HfZrNbN3 (space group Imm2) by PET-OMat-S (machine-learned potential) → unit-cell volume (12 atoms) 139.4 Å³
RhCo3Ni2Ga6 (space group I4/mmm) by MACE-MPA-0 (machine-learned potential) → unit-cell volume (Z = 2) 301.0 Å³
HfZr3Al12 (space group Amm2) by GGA-PBEsol (remark: doubtful: it relaxed to a cell whose proportions differ from the given one's by over 8%) → unit-cell volume 544.4 Å³, number of formula units Z 2
Au3Ag4Cu2Bi3 (space group P3m1) by r²SCAN+D3(BJ) → unit-cell volume (12 atoms) 241.1 Å³